Simulation summary

Al2Ba in Fd-3m
functional: r²SCAN+SOC
unit cell volume: 616.5 Å³
number of formula units Z: 8
volume per atom: 25.69 Å³

SiSn in P63mc
functional: DFT-PBEsol
unit cell volume (4 atoms): 107.6 Å³
volume per atom: 26.91 Å³

AlAuHf in P63mc
functional: DFT-r2SCAN
unit cell volume: 109.7 Å³
number of formula units Z: 2

PtRu in R-3m
functional: DFT-r2SCAN
unit cell volume (hexagonal axes, Z = 6): 173.4 Å³